Q: What does r2SCANh give for AcSbSe<sub>3</sub> (P2<sub>1</sub>/c, no. 14)?
A: The ε<sub>∞</sub> is 7.85, the frequency of the lowest-lying optic mode at the zone centre is 39 cm⁻¹ and the maximum zone-center phonon frequency with LO-TO splitting is 238 cm⁻¹.

Task: estimate the HSE06 result for CdPt<sub>3</sub>O<sub>6</sub> (Cmmm, no. 65).
Answer: ε<sub>∞</sub> 8.06, n 2.84, Δn 0.387, sub-bandgap reflectance 0.229 and optical polarizability 19.7 Å³ per formula unit

Q: What does HSE06 give for SrCaSb (I4/mmm, no. 139)?
A: The ε<sub>∞</sub> is 10.9, the n is 3.30, the Δn is 0.104, the sub-bandgap reflectance is 0.286 and the optical polarizability is 18.7 Å³ per formula unit.

Task: estimate the r2SCAN shifted to the HSE06 gap result for SrAg<sub>2</sub>InF<sub>8</sub> (P-1, no. 2).
Answer: ε<sub>∞</sub> 9.05, real refractive index (589 nm) 1.50, birefringence Δn at long wavelengths 2.882, Δn(589 nm) 0.563, threshold energy for direct absorption of 1 per micrometer 0.51 eV and calculated E<sub>onset</sub> − E<sub>g</sub> 0.10 eV

Task: estimate the r2SCAN and HSE06 result for Ag<sub>2</sub>As<sub>2</sub>O<sub>7</sub> (C2/m, no. 12) (remark: has imaginary modes).
Answer: ε<sub>∞</sub> 4.90, n 2.21, Δn 0.764, sub-bandgap reflectance 0.143, optical polarizability 20.7 Å³ per formula unit and largest ω<sub>LO</sub> among the polar modes 983 cm⁻¹

Task: estimate the r2SCAN and HSE06 result for Han blue (BaCuSi<sub>4</sub>O<sub>10</sub>).
Answer: ε<sub>∞</sub> 2.57, ε<sub>0</sub> − ε<sub>∞</sub> 3.81, n 1.60, Δn 0.041, sub-bandgap reflectance 0.054 and optical polarizability 18.5 Å³ per formula unit
When it is measured, the refractive index is 1.593 (effenbergerite, at 589 nm, along c).

Q: What does r2SCAN and r2SCAN+rVV10 give for Ag<sub>3</sub>TaSe<sub>3</sub>S (R3m, no. 160)?
A: The ε<sub>∞</sub> is 5.05, the ε<sub>0</sub> − ε<sub>∞</sub> is 0.36, the n is 2.25, the Δn is 0.028, the sub-bandgap reflectance is 0.147 and the optical polarizability is 31.3 Å³ per formula unit.

Q: What does r2SCAN and r2SCAN+rVV10 give for CaBi<sub>2</sub>O(BO<sub>3</sub>)<sub>2</sub> (Pnma, no. 62)?
A: The ε<sub>∞</sub> is 4.29, the ε<sub>0</sub> − ε<sub>∞</sub> is 15.0, the n is 2.07, the Δn is 0.158, the sub-bandgap reflectance is 0.122 and the optical polarizability is 18.7 Å³ per formula unit.